Computed values

| crystal | symmetry | theory | result |
|---|---|---|---|
| Sr$_4$BiTe$_2$Br | No. 139 | DFT (PBEsol) | conventional cell volume 574.4 Å³; number of atoms in the cell 16 |
| Mg$_2$Sc$_2$Pt$_3$ | No. 166 | SevenNet-0 (machine-learned potential) | conventional cell volume (hexagonal axes) 402.1 Å³; number of atoms in the cell 21; volume per atom 19.15 Å³ |
| thortveitite-type Cd$_2$V$_2$O$_7$ | - | PET-MAD-S 1.6 (machine-learned potential) | conventional cell volume 309.0 Å³; number of formula units Z 2 |
| RhAl$_5$ | No. 140 | PET-MAD-S 1.6 (machine-learned potential) | conventional cell volume (24 atoms) 392.7 Å³ |
| Sc$_5$AsTe$_5$ | No. 12 | r²SCAN+rVV10 | conventional cell volume 574.2 Å³; number of formula units Z 2 |
| VPd$_5$ | No. 65 | r2SCAN meta-GGA | conventional cell volume 176.5 Å³; number of atoms in the cell 12 |
| KCdPO$_4$ | No. 82 | MACE-MPA-0+D3(BJ) (machine-learned potential) | conventional cell volume (Z = 2) 254.2 Å³; volume per atom 18.15 Å³ |
| Cs$_2$Nb$_{40}$Sb$_{11}$Te$_4$I$_2$ | No. 44 | r²SCAN+rVV10 | conventional cell volume (Z = 2) 2558 Å³; volume per atom 21.68 Å³ |